1. AgF (P6₃/mmc, No. 194), (10-10)-oriented surface, 13.2 Å film: vdW-DF3-opt1 N(E) within ~0.2 eV of E_F 0.160 states/eV per atom
2. TaPd₆Zn (P4/mmm, No. 123): PBEsol N(E) within ~0.2 eV of E_F 0.459 states/eV per atom, modulus of rigidity (Hill average) 83.25 GPa, modulus of elasticity (Hill average) 219.8 GPa, elastic stiffness coefficient c11 280.1 GPa, elastic stiffness coefficient c12 170.3 GPa, elastic stiffness coefficient c13 167.9 GPa
3. Au₂MgZn (P4/mmm, No. 123), on the lattice of Au2AgZn: LAK N(E) within ~0.2 eV of E_F 0.241 states/eV per atom
4. Sc₄WRu₅ (P4/mmm, No. 123), (110)-oriented surface, 8.9 Å film: HSE06 N(E) within ~0.2 eV of E_F 0.501 states/eV per atom
5. B19 MoPt, +0.5% uniaxial strain along [001]: r2SCAN N(E) within ~0.2 eV of E_F 0.652 states/eV per atom, ⟨v_F⟩ 4.044 10⁵ m/s, total energy per atom referenced to zero strain 0.422 meV atom⁻¹, uniaxial normal stress (compression negative) 2.056 GPa
6. PdHg2 (C2/m): PBEsol N(E) within ~0.2 eV of E_F 0.343 states/eV per atom
7. WNi4 (I4/m), +1.2% uniaxial strain along [110]: PBEsol N(E) within ~0.2 eV of E_F 0.915 states/eV per atom, total energy per atom referenced to zero strain 1.182 meV atom⁻¹, uniaxial normal stress (compression negative) 2.915 GPa
8. PtPd₃Ag₂, (001) film, about 8 Å thick (on the ordered crystal's own axes): HSE06 N(E) within ~0.2 eV of E_F 0.601 states/eV per atom
9. ZrSnSe₂Te₂ (P2/m, No. 10): r²SCAN+D3(BJ) N(E) within ~0.2 eV of E_F 0.300 states/eV per atom, modulus of rigidity (Hill average) 12.46 GPa, modulus of elasticity (Hill average) 32.44 GPa, ν_VRH 0.302
10. TiCo₂Al₂ (I4/mmm, No. 139): PBEsol+SOC N(E) within ~0.2 eV of E_F 0.854 states/eV per atom, largest local spin magnetic moment μ_spin 1.275 Bohr magnetons, highest atom-resolved orbital moment m_L in absolute value 0.045 Bohr magnetons
11. Mg₂Sc₆O (Fm-3m, No. 225), at 4.5 GPa: LDA N(E) within ~0.2 eV of E_F 1.021 states/eV per atom
12. NbS (P-6m2, No. 187), -1% biaxial strain in the (10-10) plane: r2SCAN N(E) within ~0.2 eV of E_F 0.588 states/eV per atom, ⟨v_F⟩ 5.828 10⁵ m/s, total energy per atom referenced to zero strain 3.753 meV atom⁻¹, ⟨σ_∥⟩ (tension positive) -3.849 GPa
13. Ag₅Sn (C2, No. 5), -3% biaxial strain in the (100) plane, other dimensions held: LDA N(E) within ~0.2 eV of E_F 0.267 states/eV per atom, total energy per atom referenced to zero strain 30.20 meV atom⁻¹, ⟨σ_∥⟩ (tension positive) -10.32 GPa
14. Ag₂Cu₅ (I4/mmm, No. 139), (100)-oriented surface, 6.9 Å film: PBEsol (remark: doubtful) N(E) within ~0.2 eV of E_F 0.280 states/eV per atom
15. NbRu2Ni (P4/mmm): HSE03 N(E) within ~0.2 eV of E_F 0.590 states/eV per atom, ⟨v_F⟩ 5.775 10⁵ m/s
16. Rh₂ZnAl (P4/mmm, No. 123): HSE06 N(E) within ~0.2 eV of E_F 0.213 states/eV per atom, ⟨v_F⟩ 9.256 10⁵ m/s, modulus of rigidity (Hill average) 106.0 GPa, modulus of elasticity (Hill average) 270.5 GPa, elastic stiffness coefficient c11 334.1 GPa, elastic stiffness coefficient c12 140.2 GPa
17. TaAu (P4/mmm), on the lattice of TaPt: HSE06 N(E) within ~0.2 eV of E_F 0.504 states/eV per atom, ⟨v_F⟩ 8.023 10⁵ m/s
18. TiSnTaS6 (R3), +1.6% biaxial strain in the (0001) plane: TASK N(E) within ~0.2 eV of E_F 0.200 states/eV per atom
19. 2H-TaS₂ (P6₃/mmc, No. 194), +3% uniaxial strain along [11-20], other dimensions held: rVV10 N(E) within ~0.2 eV of E_F 0.867 states/eV per atom, total energy per atom referenced to zero strain 9.780 meV atom⁻¹, uniaxial normal stress (compression negative) 5.127 GPa
20. Pd₂CoSn₄ (C2/m, No. 12), +3% biaxial strain in the (001) plane: PBEsol N(E) within ~0.2 eV of E_F 0.455 states/eV per atom, total energy per atom referenced to zero strain 10.28 meV atom⁻¹, ⟨σ_∥⟩ (tension positive) 2.915 GPa
21. Hf₂TaSe₄Te₂ (C2/m, No. 12), sheet, 1 layer: rVV10 N(E) within ~0.2 eV of E_F 0.422 states/eV per atom
22. Pd₇Zn (Fm-3m, No. 225), on the lattice of Au7Zn: HSE06 N(E) within ~0.2 eV of E_F 1.262 states/eV per atom
23. anti-rutile Ti₂N: LDA N(E) within ~0.2 eV of E_F 0.470 states/eV per atom
24. ScGeS (P4/nmm, No. 129): r2SCAN N(E) within ~0.2 eV of E_F 0.317 states/eV per atom, modulus of rigidity (Hill average) 58.42 GPa, modulus of elasticity (Hill average) 144.9 GPa, elastic stiffness coefficient c11 204.7 GPa, elastic stiffness coefficient c12 55.87 GPa, elastic stiffness coefficient c13 38.93 GPa